Calculated properties

Task: estimate the r2SCAN meta-GGA result for ZrHfC₂ (space group R-3m).
Answer: density ρ 9.54 g/cm3, ΔE vs. competing phases 2 meV per atom, E_coh 7.86 eV/atom and electronic density of states at the Fermi level N(EF) 0.12 per eV per atom

Q: What does r2SCAN+rVV10 give for Cu₃P₂S₈ (space group P-3m1)?
A: The N(EF) is 0.039 per eV per atom.

Q: What does r2SCAN meta-GGA give for Pt₃Pd₂Sc₄ (space group C2/m)?
A: The density of states at the Fermi energy including spin-orbit interaction is 0.51 per eV per atom.

Task: estimate the SOGGA result for the (0001) surface of Pt3Al2 (space group P63/mmc) (19.4 Å film) (remark: doubtful: it includes the strain energy of another functional's geometry).
Answer: specific surface energy 1.43 J/m^2

Task: estimate the r2SCAN meta-GGA result for ZrBa₆O₈ (space group Fm-3m).
Answer: C11 138 GPa, C12 51.0 GPa and C44 40.3 GPa

Task: estimate the r2SCAN shifted to the HSE06 gap result for Na6WN4 (space group P63mc).
Answer: n(0) 2.04, ion-clamped dielectric constant 4.16, real refractive index (589 nm) 2.13, long-wavelength refractive-index anisotropy 0.034, optical birefringence at 589 nm 0.046 and photon energy hν at the 1 per micron onset of direct absorption 3.01 eV

Q: What does r2SCAN+rVV10 shifted to the HSE06 gap give for CdSbCl (space group Ima2)?
A: The refractive index at 589 nm for light polarized along a is 3.14, the refractive index at 589 nm for light polarized along b is 3.40 and the real part of the refractive index for E ∥ c at 589 nm is 2.72.

Q: What does DFT-LDA give for CaBi2O6 (space group P-31m)?
A: The calculated direct gap Eg,dir is 1.237 eV.

Task: estimate the PET-OMat-S (machine-learned potential) result for V₂Ti₂Si₄As₃P (space group I4mm).
Answer: formation energy per atom -0.53 eV/atom

Q: What does r2SCAN+D3(BJ) give for AuCd-type PtNb (+1.6% uniaxial strain along [001], other dimensions held)?
A: The electronic density of states near the Fermi level (within about 0.2 eV) is 0.830 states/eV per atom, the ⟨vF⟩ is 4.188 10⁵ m/s, the E_strained − E_unstrained is 5.261 meV per atom and the tension-positive uniaxial stress is 6.415 GPa.

Task: estimate the HSE06 hybrid DFT result for Ga₃NP₂ (space group Imm2) (+1.6% biaxial strain in the (001) plane, other dimensions held).
Answer: calculated Eg 1.13 eV

Task: estimate the r2SCAN+rVV10 result for NbS₂ICl (space group P-1).
Answer: energy above the convex hull 6 meV per atom, E_coh 4.16 eV/atom, density ρ 4.21 g/cm3 and E_form (SOC) -1.021 eV/atom